ilmenite-type LiAsO3 [R-3] / r2SCAN+rVV10 / net moment 0.00 μB/formula unit
orthorhombic perovskite EuVO3 / r2SCAN meta-GGA / net moment 0.00 μB/formula unit
Ca2AsF [Pmmn, No. 59] / r2SCAN meta-GGA / net magnetic moment 0.00 μB/formula unit
mullite-type YMn2O5 / r2SCAN+U / magnetic moment 0.00 μB per formula unit
FeIr5 [Cmmm, No. 65] / HSE06 hybrid DFT / total magnetic moment 0.00 μB per formula unit
BaCa7Cu8N8 [I-4m2, No. 119] / r2SCAN meta-GGA / total spin moment 0.00 μB per formula unit
Heusler Ni2TiAl / r2SCAN0 / magnetic moment 1.43 μB per formula unit
Ca2BeSi2O7 [P-421m] / r2SCAN+rVV10 / total spin moment per formula unit 0.00 μB
La4PtSe3 [Cmmm] / r2SCAN+rVV10 / net magnetisation per formula unit 0.00 Bohr magnetons
Hg3NiF8 [Cmcm, No. 63] / PBE+U / net moment per formula unit 0.00 μB
YGeVO5 [P-1, No. 2] / PBE+U (remark: another spin order may be lower) / magnetic moment per formula unit 2.0 μB
GdAl2 [Fd-3m] / rVV10 / magnetic moment per formula unit 7.37 μB
Ba2EuPuO6 [P21/c] / r2SCAN meta-GGA / magnetic moment 0.00 μB per formula unit
Pd2Ag2Zn [I4/mmm] / r2SCAN meta-GGA / net moment per formula unit 0.00 μB
Pd5Te3 [P-43m, No. 215] / r2SCAN+rVV10 / total magnetic moment 0.00 μB per formula unit
ZrNbC2 [I4_1/amd, No. 141] / r2SCAN meta-GGA / magnetic moment 0.00 μB per formula unit
CaTl2In [P4/mmm, No. 123] / r2SCAN meta-GGA / total spin moment per formula unit 0.00 μB
GAG (Gd3Al5O12) [P-3m1, No. 164] / r2SCAN meta-GGA / net moment per formula unit 0.00 μB
MnPd3 [Pm-3m] / RPBE (remark: other calculations of this phase find no net moment) / total spin moment per formula unit 4.40 μB
Mg4Rh7As6 [Im-3m] / r2SCAN meta-GGA / total magnetic moment 0.00 μB per formula unit
Ta4VCr2N7 [C2/m] / r2SCAN meta-GGA (remark: another spin order may be lower) / total spin moment 6.45 μB per formula unit
La6AgSb5 [I4/mmm, No. 139] / r2SCAN meta-GGA (remark: the magnetic order is undecided) / total magnetic moment per formula unit 0.44 μB
CdIn4As4Se [R3m, No. 160] / r2SCAN+rVV10 / total spin moment per formula unit 0.00 μB
FeRu2(CO)6Cl6·3H2O [P-1, No. 2] / r2SCAN+U+rVV10 / net moment per formula unit 4.00 μB